Computed values

A substitutional aluminum impurity at the hafnium site complexed with a substitutional fluorine impurity at the oxygen site in ferroelectric orthorhombic HfO2 was studied in DFT (r2SCAN), where its lowest obtained energy ΔE_min at 4.8 Å defect spacing and charge 0, measured from the closest-pair configuration equals 0.49 eV and its lowest obtained energy ΔE_min at 4.94 Å defect spacing and charge 0, measured from the closest-pair configuration equals 0.42 eV.
Within DFT (r2SCAN), a substitutional silicon impurity at the scandium site complexed with a vacant oxygen site in cubic Sc2O3 is found to have a lowest obtained energy ΔE_min at 3.68 Å defect spacing and charge +3, measured from the closest-pair configuration of 1.25 eV, a lowest obtained energy ΔE_min at 3.9 Å defect spacing and charge +3, measured from the closest-pair configuration of 1.51 eV, a lowest obtained energy ΔE_min at 4.16 Å defect spacing and charge +3, measured from the closest-pair configuration of 1.22 eV, a lowest obtained energy ΔE_min at 4.17 Å defect spacing and charge +3, measured from the closest-pair configuration of 1.18 eV, a lowest obtained energy ΔE_min at 4.18 Å defect spacing and charge +3, measured from the closest-pair configuration of 1.30 eV and a lowest obtained energy ΔE_min at 4.2 Å defect spacing and charge +3, measured from the closest-pair configuration of 1.39 eV.